Ca3CuIn3Si2 (P-62m, #189) was studied in DFT-r2SCAN, where its density of states at the Fermi energy equals 0.19 per eV per atom.
Within DFT-r2SCAN, K2Ni3S4 (Fmmm) is found to have an electron effective mass along a of 0.80 m_e, an electron mass parallel to the c-axis of 1.2 m_e and a me* along b of 2.2 m_e.
Mg3ZnSe4 (Cm, #8) was studied in r²SCAN+D3(BJ), where its average volume per atom equals 25.0 A^3/atom.
Within DFT-r2SCAN, Mg3AgAu2 (P4/mmm) is found to have an average Bader volume of Mg of 5.9 Å3, an average Bader volume of Ag of 28.4 Å3 and an average Bader volume of Au of 30.0 Å3.
La6IrGa2 (Amm2) was studied in DFT-r2SCAN, where its 4s-projected electron count per Ga site in the occupied bands equals 1.2, its EF-referenced center of mass of the occupied Ga 4s partial DOS equals -5.68 eV, its 4p-projected electron count per Ga site in the occupied bands equals 2.2 and its EF-referenced center of mass of the occupied Ga 4p partial DOS equals -1.09 eV.
Rb4MgCdSn2 (C2/m, #12) was studied in DFT-r2SCAN, where its average Bader volume of Rb equals 34.8 Å3, its average Bader volume of Mg equals 19.9 Å3, its average Bader volume of Cd equals 44.7 Å3 and its average Bader volume of Sn equals 68.1 Å3.
Within r²SCAN+rVV10, monolayer SnSe on TiC(100) is found to have an unrelaxed work of separation W_sep of 0.867 J m-2, an interlayer distance of 2.79 Å, a contact work function of 4.61 eV and a change in E_vac after adding the 2D layer of -0.402 eV.
Within r²SCAN shifted to the HSE06 gap, strontium selenate (I41/a, #88) is found to have a n(0) of 1.74, a high-frequency relative permittivity of 3.01, a 589 nm refractive index of 1.75, a zero-frequency electronic birefringence Δn(0) of 0.023, a birefringence Δn at 589 nm of 0.024 and a Vd of 58.